DFT results

[DFT (r2SCAN)] WCoP in Pnma: shear modulus G = 128 GPa, Young's modulus E = 335 GPa, lateral contraction ratio ν = 0.31, density ρ = 12.7 g/cm^3, bulk modulus of elasticity = 289 GPa, universal anisotropy index A^U = 0.23
[r²SCAN+rVV10] KMnAs in P4/nmm: shear modulus G = 21.5 GPa, Young's modulus E = 52.8 GPa, lateral contraction ratio ν = 0.23, density ρ = 3.86 g/cm^3, bulk modulus of elasticity = 32.2 GPa, universal anisotropy index A^U = 1.0
[r²SCAN+rVV10] CsHoZnSe₃ in Cmcm: shear modulus G = 20.0 GPa, Young's modulus E = 49.0 GPa, lateral contraction ratio ν = 0.23, density ρ = 5.67 g/cm^3, bulk modulus of elasticity = 28.5 GPa, universal anisotropy index A^U = 1.1 [experimental value: density = 5.604 g/cm³ (orthorhombic, 153 K, X-ray density from lattice parameters)]
[DFT (r2SCAN)] ZrRuP in Pnma: shear modulus G = 115 GPa, Young's modulus E = 295 GPa, lateral contraction ratio ν = 0.28, density ρ = 8.10 g/cm^3, bulk modulus of elasticity = 221 GPa, universal anisotropy index A^U = 0.10
[DFT (r2SCAN)] Rh5Zn2GeB2 in P4/mbm: shear modulus G = 86.0 GPa, Young's modulus E = 229 GPa, lateral contraction ratio ν = 0.33, density ρ = 9.94 g/cm^3, bulk modulus of elasticity = 226 GPa, universal anisotropy index A^U = 0.21
[DFT (r2SCAN)] HfTa₂Co₉ in P3̄m1: shear modulus G = 69 GPa, Young's modulus E = 189 GPa
[DFT (r2SCAN)] SrPd₂Zn₅ in Immm: shear modulus G = 20.8 GPa, Young's modulus E = 56.3 GPa, lateral contraction ratio ν = 0.35, density ρ = 7.09 g/cm^3, bulk modulus of elasticity = 63.4 GPa
[r²SCAN+rVV10] Hg₂Cd₂TeSe₃ in C2: shear modulus G = 13 GPa, Young's modulus E = 37 GPa